Calculated properties

1. Ba2N (R-3m), at 1 GPa: PBE mean density of states in a window of roughly ±0.2 eV centred on EF 0.640 states/eV per atom, avg. Fermi velocity vF 2.812 10⁵ m/s
2. cobalt zirconium silicide CoZrSi2 (Pmn2_1): PBE mean density of states in a window of roughly ±0.2 eV centred on EF 0.455 states/eV per atom
3. EuPd2Si2 (I4/mmm): PW91 (remark: doubtful) mean density of states in a window of roughly ±0.2 eV centred on EF 0.683 states/eV per atom, spin polarisation in the vicinity of the Fermi level 2.21 %
4. intermetallic Pt2CuAl (P4/mmm): rSCAN mean density of states in a window of roughly ±0.2 eV centred on EF 0.188 states/eV per atom, avg. Fermi velocity vF 6.761 10⁵ m/s
5. B2 MgPd: PBEsol mean density of states in a window of roughly ±0.2 eV centred on EF 0.450 states/eV per atom, avg. Fermi velocity vF 7.835 10⁵ m/s, ħω_p (directional average) 7.611 eV, (ρλ)_avg over directions 8.011 10⁻¹⁶ Ω m²
6. PtNiAl3 (P3m1): LDA (VWN) mean density of states in a window of roughly ±0.2 eV centred on EF 0.207 states/eV per atom
7. lutetium gold germanide LuAuGe (P6_3mc), +4.5% biaxial strain in the (0001) plane: LDA mean density of states in a window of roughly ±0.2 eV centred on EF 0.189 states/eV per atom, E(ε) − E(0) 57.24 meV/atom, average in-plane stress (tensile positive) 10.06 GPa
8. intermetallic TiWCuNi (F-43m): PBE mean density of states in a window of roughly ±0.2 eV centred on EF 1.310 states/eV per atom, avg. Fermi velocity vF 2.072 10⁵ m/s, spin polarisation in the vicinity of the Fermi level -9.54 %, largest on-site spin moment 0.240 μB
9. rock-salt ZrN (Fm-3m), at 5 GPa: PBE mean density of states in a window of roughly ±0.2 eV centred on EF 0.314 states/eV per atom, avg. Fermi velocity vF 10.73 10⁵ m/s
10. TaNbP2 (P-6m2): vdW-DF-C09 mean density of states in a window of roughly ±0.2 eV centred on EF 0.180 states/eV per atom, avg. Fermi velocity vF 3.501 10⁵ m/s
11. Zr2VN3 (P-3m1): r2SCAN (remark: doubtful) mean density of states in a window of roughly ±0.2 eV centred on EF 0.503 states/eV per atom, GH 152.6 GPa, modulus of elasticity (Hill average) 385.1 GPa, C11 446.7 GPa, C12 153.9 GPa, C13 195.2 GPa
12. AlPN2 (P-4m2): revTPSS mean density of states in a window of roughly ±0.2 eV centred on EF 0.216 states/eV per atom
13. intermetallic Pt3In (Pm-3m), on the lattice of Ag3In: PBEsol mean density of states in a window of roughly ±0.2 eV centred on EF 0.861 states/eV per atom, avg. Fermi velocity vF 3.520 10⁵ m/s, ħω_p (directional average) 4.491 eV, (ρλ)_avg over directions 10.22 10⁻¹⁶ Ω m²
14. hcp Mg (P63/mmc): AM05 mean density of states in a window of roughly ±0.2 eV centred on EF 0.426 states/eV per atom, ħω_p (directional average) 7.643 eV, bare in-plane plasma frequency ωp,ab 7.450 eV, free-carrier plasma energy in the c direction 8.015 eV, (ρλ)_avg over directions 9.448 10⁻¹⁶ Ω m², (ρλ)_ab 9.803 10⁻¹⁶ Ω m²
15. beta1-Cu3Al (Fm-3m), +0.8% biaxial strain in the (001) plane: LDA (VWN) mean density of states in a window of roughly ±0.2 eV centred on EF 0.263 states/eV per atom, avg. Fermi velocity vF 11.93 10⁵ m/s
16. ordered PtSe0.5Te0.5, two-dimensional (2D) nanosheet, two layers, parallel, Se over Pt: LDA mean density of states in a window of roughly ±0.2 eV centred on EF 0.570 states/eV per atom